First-principles data

Formula; Symmetry; Functional; Peak electromechanical coupling k² of the shear thickness mode [%]; Maximum e31,f of a clamped film [C/m2]; Maximum thin-film energy harvesting figure of merit [GPa]
Ag₂ScInS₄; I4̄, No. 82; DFT-r2SCAN; 5.7; 0.34; 1.4
Cu2SiSeS2; Imm2; DFT-r2SCAN; 0.2; 0.12; 0.1
GeSi₇O₁₆; P3₁21, No. 152; DFT-r2SCAN; 2.4; 0.22; 1.2
TbPtSb; F4̄3m, No. 216; DFT-r2SCAN; 1.2; 0.38; 0.85
BiCrSnO6; P42nm; r2SCAN+U and HSE06; 0.0; 0.09; 0.09
Ru2As3P; Pm; DFT-r2SCAN; 0.0; 0.13; 0.05
La₃InS₆; P2₁2₁2, No. 18; DFT-r2SCAN; 1.0; 0.35; 0.69
Bi₂MgSnO₆; R3, No. 146; DFT-r2SCAN; 49.3; 4.88; 42.2
HgCdTe2; P-4m2; r2SCAN+rVV10 and r2SCAN; 0.2; 0.09; 0.1
SrCaAs₂; P6̄2m, No. 189; r2SCAN+rVV10 and r2SCAN; 0.6; 0.16; 0.29
Mg₂FeSbO₆; R3, No. 146; r2SCAN+U and HSE06; 2.3; 0.49; 2.2
BaGa₂O₄; Cmc2₁, No. 36; DFT-r2SCAN; 4.4; 0.66; 4.4